Calculated properties

r²SCAN run on AlZrPd₂ (R3̄m, rhombohedral) finished: unit cell volume (hexagonal axes) = 812.6 Å³, number of formula units Z = 12, volume per atom = 16.93 Å³